Computed values

Ti2VIr (Fm-3m)
functional: DFT (r2SCAN)
NN Ti–Ir separation: 2.69 Å
NN Ti–V separation: 2.69 Å

Sr2Zn3In (Cm)
functional: DFT (r2SCAN)
minimum Zn–Zn interatomic distance: 2.71 Å
NN Zn–In separation: 2.79 Å
NN Sr–Zn separation: 3.26 Å

Mg3HfTi2N6 (C2/m)
functional: DFT (r2SCAN)
NN Ti–N separation: 2.10 Å
NN Hf–N separation: 2.16 Å
NN Mg–N separation: 2.17 Å

Hf2V4Al3C3 (C2/c)
functional: DFT (r2SCAN)
NN V–C separation: 1.99 Å
NN Hf–C separation: 2.29 Å
minimum Al–Al interatomic distance: 2.62 Å

La6ZnSi2 (Immm)
functional: DFT (r2SCAN)
minimum Si–Si interatomic distance: 2.38 Å
NN La–Si separation: 3.08 Å
NN La–Zn separation: 3.18 Å

NaCuMnCl6 (P312)
functional: r2SCAN+U
NN Cu–Cl separation: 2.37 Å
NN Mn–Cl separation: 2.48 Å
NN Na–Cl separation: 2.84 Å

ilmenite-type ZnMnO3
functional: r2SCAN+U
NN Mn–O separation: 1.90 Å
NN Zn–O separation: 1.98 Å

Sc6Fe2Te (Immm)
functional: DFT (r2SCAN)
minimum Fe–Fe interatomic distance: 2.15 Å
NN Sc–Fe separation: 2.62 Å
NN Sc–Te separation: 2.98 Å